We ran DFT-r2SCAN on Ti$_6$CN$_5$ (R32, no. 155) and found that its density of electronic states g(E) within roughly 0.4 eV on either side of the Fermi level is 0.536 states/eV per atom, its degree of spin polarisation around E$_F$ is 45.59 % and its largest single-site spin moment (m$_{max}$) is 0.402 Bohr magnetons.

When ZrTiVN$_3$ (P3m1, no. 156) is calculated with DFT-r2SCAN, the density of electronic states g(E) within roughly 0.4 eV on either side of the Fermi level is 0.553 states/eV per atom.

When an Al substitutional on Co in Ti$_2$CoIn (P$\bar{1}$, no. 2) (1 in 6) is calculated with r²SCAN+rVV10 (remark: doubtful: the average over energy may be far from the value at the Fermi level itself, and can even change the other way), the density of electronic states g(E) within roughly 0.4 eV on either side of the Fermi level is 0.766 states/eV per atom.

When LaRu2GeSi (I4mm) is calculated with DFT-PBEsol, the density of electronic states g(E) within roughly 0.4 eV on either side of the Fermi level is 0.503 states/eV per atom.

We ran HSEsol on LaYAgZn (P4mm, no. 99) and found that its density of electronic states g(E) within roughly 0.4 eV on either side of the Fermi level is 0.715 states/eV per atom.

When Y$_6$RuO$_{12}$ (R$\bar{3}$, no. 148) is calculated with LAK, the density of electronic states g(E) within roughly 0.4 eV on either side of the Fermi level is 0.348 states/eV per atom, the degree of spin polarisation around E$_F$ is 56.16 % and the largest single-site spin moment (m$_{max}$) is 1.727 Bohr magnetons.

We ran DFT-HSE06 on a neutral La-on-Sn antisite in La$_5$AgSn$_2$ (I4/mmm, no. 139) (32-atom cell) and found that its density of electronic states g(E) within roughly 0.4 eV on either side of the Fermi level is 0.895 states/eV per atom.

We ran DFT-r2SCAN on MgZn2-type PuOs$_2$ (+1.5% shear strain between [1-100] and [11-20]) and found that its density of electronic states g(E) within roughly 0.4 eV on either side of the Fermi level is 1.273 states/eV per atom, its degree of spin polarisation around E$_F$ is 37.50 % and its largest single-site spin moment (m$_{max}$) is 4.567 Bohr magnetons.

We ran TASK on SrRhSn (P4/nmm, no. 129) and found that its density of electronic states g(E) within roughly 0.4 eV on either side of the Fermi level is 0.679 states/eV per atom.

When a neutral Cl-on-Br antisite in Tl$_2$WCl$_4$Br$_2$ (C2/m, no. 12) (36-atom cell) is calculated with DFT (LDA), the density of electronic states g(E) within roughly 0.4 eV on either side of the Fermi level is 0.788 states/eV per atom.

When Sr$_2$GeTe$_5$ (Cm, no. 8) is calculated with optB88-vdW, the density of electronic states g(E) within roughly 0.4 eV on either side of the Fermi level is 0.204 states/eV per atom.

When Mg$_2$PdIn (P4/mmm, no. 123) is calculated with DFT-r2SCAN, the density of electronic states g(E) within roughly 0.4 eV on either side of the Fermi level is 0.317 states/eV per atom.

When HfZrTi$_2$Ta$_4$Ge$_4$ (Amm2, no. 38) is calculated with r²SCAN+SOC, the density of electronic states g(E) within roughly 0.4 eV on either side of the Fermi level is 0.515 states/eV per atom.

When a B substitutional on N (site 1 of 2) in Y$_5$ZrN$_6$ (C2/m, no. 12) (1 in 18) is calculated with DFT-PBEsol, the density of electronic states g(E) within roughly 0.4 eV on either side of the Fermi level is 0.156 states/eV per atom.

When W substituting for Sc (5-fold site) in Sc8Ru2Al (Cm) (1 in 24) is calculated with DFT-r2SCAN (remark: doubtful: the average over energy may be far from the value at the Fermi level itself, and can even change the other way), the density of electronic states g(E) within roughly 0.4 eV on either side of the Fermi level is 0.747 states/eV per atom.

When TiCoGe (Pnma, no. 62) is calculated with rev-vdW-DF2, the density of electronic states g(E) within roughly 0.4 eV on either side of the Fermi level is 0.765 states/eV per atom.